First-principles data

Calculations on TiCo2Pt in P4/mmm with PBEsol+DMFT yield an electronic specific-heat coefficient γ of 11.016 mJ/(mol K²).

Calculations on SrCa3Se4 in P4/mmm with r2SCAN+rVV10 yield a C_V at 50 K of 65.6 J/(mol K), a C_V at 100 K of 140.0 J/(mol K), a C_V at 200 K of 181.6 J/(mol K), a C_V at 298 K of 191.2 J/(mol K), a C_V at 600 K of 197.6 J/(mol K) and a C_V at 1000 K of 198.4 J/(mol K).

With r²SCAN, we obtain for SrAgF5 in C2/c a phonon entropy S_ph(50 K) of 26.6 J/(mol K), a phonon entropy S_ph(100 K) of 74.2 J/(mol K), a phonon entropy S_ph(200 K) of 154.7 J/(mol K), a phonon entropy S_ph(298 K) of 213.5 J/(mol K), a phonon entropy S_ph(600 K) of 327.6 J/(mol K) and a phonon entropy S_ph(1000 K) of 415.1 J/(mol K).

With r²SCAN, we obtain for Y3Ag5Al6 in Immm a hull distance of 52 meV/atom, a cohesive energy of 3.82 eV per atom, a N(E_F) of 0.39 per eV per atom, a bare linear specific-heat coefficient γ_b of 13.0 mJ/(mol K²) and a crystallographic density D_x of 5.90 g cm⁻³.

With r2SCAN+rVV10, we obtain for Ba5Ga2Bi5 in C2/m a hull distance of 71 meV/atom, a cohesive energy of 3.39 eV per atom, a N(E_F) of 0.43 per eV per atom, a bare linear specific-heat coefficient γ_b of 12.2 mJ/(mol K²), a crystallographic density D_x of 6.99 g cm⁻³ and a heat of formation with spin-orbit effects included of -0.891 eV per atom.

With r²SCAN, we obtain for Pd3Sn alloyed with Ag at 6 of 15 Pd positions and Pb at 1 of 5 Sn positions (remark: it fails the test of stability) a volumetric change from elements to compound of -8.85 %, an enthalpy of formation of -0.2957 eV/atom and a ΔE vs. competing phases of 0.0787 eV/atom.

With PBEsol, we obtain for Ta3W in P4/mmm a lowest zone-center optical phonon frequency (negative if imaginary) of 118.9 cm⁻¹, a linear CTE α_avg (300 K) of 5.936 ppm/K, a Grüneisen parameter at 300 K of 1.738, a heat capacity at 300 K under constant pressure of 100.00 J/(mol K) and an entropy at 298.15 K of 151.40 J/(mol K).

Calculations on ScHf6Zr in Amm2 with r²SCAN yield a hull distance of 6 meV/atom, a cohesive energy of 5.99 eV per atom, a N(E_F) of 0.61 per eV per atom, a bare linear specific-heat coefficient γ_b of 11.52 mJ/(mol K²), a crystallographic density D_x of 11.08 g cm⁻³ and a heat of formation with spin-orbit effects included of -0.005 eV per atom.

Calculations on CSi4 in C2/m with PBEsol yield a lowest zone-center optical phonon frequency (negative if imaginary) of 100.5 cm⁻¹, a linear CTE α_avg (300 K) of 1.329 ppm/K, a Grüneisen parameter at 300 K of 0.239, a heat capacity at 300 K under constant pressure of 91.95 J/(mol K) and an entropy at 298.15 K of 83.95 J/(mol K).

With r²SCAN, we obtain for Zr5Al2Te2 in Cmce a hull distance of 0.0 meV/atom, a cohesive energy of 5.23 eV per atom, a N(E_F) of 0.42 per eV per atom, a bare linear specific-heat coefficient γ_b of 9.00 mJ/(mol K²), a crystallographic density D_x of 6.44 g cm⁻³ and a heat of formation with spin-orbit effects included of -0.758 eV per atom.

With r²SCAN, we obtain for La8Ge5As in I-4 a hull distance of 6 meV/atom, a cohesive energy of 4.91 eV per atom, a N(E_F) of 0.80 per eV per atom, a bare linear specific-heat coefficient γ_b of 26.3 mJ/(mol K²) and a crystallographic density D_x of 6.26 g cm⁻³.

Calculations on Ag4Cu2F9 in C2/c with r²SCAN yield a hull distance of 57 meV/atom, a cohesive energy of 3.24 eV per atom, a N(E_F) of 0.40 per eV per atom, a bare linear specific-heat coefficient γ_b of 14.1 mJ/(mol K²) and a crystallographic density D_x of 5.78 g cm⁻³.

Calculations on Pd2InGe in P2_1/m with r²SCAN yield a hull distance of 53 meV/atom, a cohesive energy of 4.07 eV per atom, a N(E_F) of 0.40 per eV per atom, a bare linear specific-heat coefficient γ_b of 3.80 mJ/(mol K²) and a crystallographic density D_x of 9.14 g cm⁻³.

Calculations on Mn6ZnGeN2 in P4/mmm with r2SCAN, harmonic, at constant volume yield an isochoric heat capacity at 298 K from r2SCAN harmonic lattice dynamics of 216 J/(mol K).

With r2SCAN+rVV10, we obtain for Li2HgGeSe4 in I-42m a C_V at 50 K of 69.6 J/(mol K), a C_V at 100 K of 117.6 J/(mol K), a C_V at 200 K of 165.6 J/(mol K), a C_V at 298 K of 181.6 J/(mol K), a C_V at 600 K of 195.2 J/(mol K) and a C_V at 1000 K of 197.6 J/(mol K).

Calculations on Ru2Co5Ni in I4/mmm with PBEsol+DMFT yield an electronic specific-heat coefficient γ of 68.664 mJ/(mol K²).

With r²SCAN, we obtain for VCuSb in P4/nmm a hull distance of 44 meV/atom, a cohesive energy of 3.84 eV per atom, a N(E_F) of 0.59 per eV per atom, a bare linear specific-heat coefficient γ_b of 4.17 mJ/(mol K²), a crystallographic density D_x of 7.84 g cm⁻³ and a heat of formation with spin-orbit effects included of -0.137 eV per atom.

Calculations on Mg2YAg in F-43m with PBEsol yield a lowest zone-center optical phonon frequency (negative if imaginary) of 104.5 cm⁻¹, a linear CTE α_avg (300 K) of 18.65 ppm/K, a Grüneisen parameter at 300 K of 1.709, a heat capacity at 300 K under constant pressure of 98.80 J/(mol K) and an entropy at 298.15 K of 149.48 J/(mol K).

Calculations on Al2MoO5 in P2_1/c with PET-MAD, harmonic, at constant volume, on a structure that the potential relaxed and DFT didn't yield a harmonic heat capacity at 298 K by a learned potential of 138.4 J/(mol K).

With r²SCAN, we obtain for Ta3Nb2W in P21/m a hull distance of 23 meV/atom, a cohesive energy of 7.47 eV per atom, a N(E_F) of 1.12 per eV per atom, a bare linear specific-heat coefficient γ_b of 15.90 mJ/(mol K²), a crystallographic density D_x of 14.32 g cm⁻³ and a heat of formation with spin-orbit effects included of -0.017 eV per atom.

Calculations on Pd7Cu4Zn in P-3m1 with r²SCAN yield a hull distance of 40 meV/atom, a cohesive energy of 3.99 eV per atom, a N(E_F) of 0.38 per eV per atom, a bare linear specific-heat coefficient γ_b of 10.8 mJ/(mol K²) and a crystallographic density D_x of 10.76 g cm⁻³.

With PBEsol, we obtain for 1T-palladium ditelluride (PdTe2) a linear CTE α_avg (300 K) of 11.56 ppm/K, a Grüneisen parameter at 300 K of 1.385, a heat capacity at 300 K under constant pressure of 74.64 J/(mol K) and an entropy at 298.15 K of 124.92 J/(mol K). In the lab, PdTe2 (P-3m1) shows a linear thermal expansion coefficient of 30 10⁻⁶/K (Cd(OH)2 (C6) type, along c, 293 to 557 K, high-temperature X-ray diffraction), a heat capacity of 76.74 J/(mol K) (300.74 K) and a standard entropy of 126.6 J/(mol K) (hexagonal, 298 K).

With r²SCAN, we obtain for Mg13Rh in C2/m a hull distance of 7 meV/atom, a cohesive energy of 2.09 eV per atom, a N(E_F) of 0.30 per eV per atom, a bare linear specific-heat coefficient γ_b of 9.9 mJ/(mol K²) and a crystallographic density D_x of 2.35 g cm⁻³.

Calculations on ZrNbFe4 in F-43m with PBEsol+DMFT yield an electronic specific-heat coefficient γ of 45.786 mJ/(mol K²).